Simulation summary

formula; space group; method; hole self-trapping energy [eV]; depth of the self-trapped hole's level [eV]
SiOS; C2; r2SCAN+rVV10; 0.05; 0.78
kyawthuite (BiSbO4); C2/c; r2SCAN+rVV10; 0.41; 1.33
PCl3; Pnma; r2SCAN+rVV10; 0.46; 1.44